{"compound": "rhombohedral Hf6NbN7", "space_group": "R-3, #148", "method": "r2SCAN with the coupling to phonons", "Sommerfeld constant γ from r2SCAN [mJ/(mol K²)]": 22.35}
{"compound": "γ′-TaCo3", "method": "r2SCAN meta-GGA", "bulk elastic modulus [GPa]": 251}